Calculated properties

Li₆AsF₃ [#63] | DFT-r2SCAN | energy of formation -2.2 eV per atom
LuGa₅ [#65] | DFT-r2SCAN | energy of formation -0.2 eV per atom